Crystal & Space group & Method & Result \\
\hline
IrRu$_{2}$ & P6$_{3}$/mmc & PBEsol & unit cell volume 81.37 Å³; number of atoms in the cell 6 \\
MgZnSe2 & P3m1 & SevenNet-l3i5 (machine-learned potential) & unit cell volume 203.0 Å³; number of formula units Z 2 \\
yttrium monotelluride (YTe) & P4/nmm & r2SCAN+rVV10 & unit cell volume (4 atoms) 115.2 Å³ \\
Ge$_{5}$N$_{8}$Si & I$\bar{4}$ & PET-OMAD-S+D3(BJ) (machine-learned potential) & unit cell volume 303.2 Å³; number of formula units Z 2 \\